Simulation summary

Calculations on the neutral Sn vacancy in stannite-type Cu2ZnSnS4 (in the tin-rich limit) with r2SCAN yield a formation energy before relaxation of 4.11 eV.